Antisite copper on the scandium sublattice in SrCuScS3 (space group Cmcm) (optimal growth conditions for forming the defect) was studied in r²SCAN with HSE06 band edges (remark: further charges may be stable), where its formation energy with the Fermi level at midgap equals 0.83 eV.

GaAlB3N5 (space group R3m) (ε_biax = +1.5% in the (0001) plane) was studied in DFT (r2SCAN), where its static k value equals 10.5.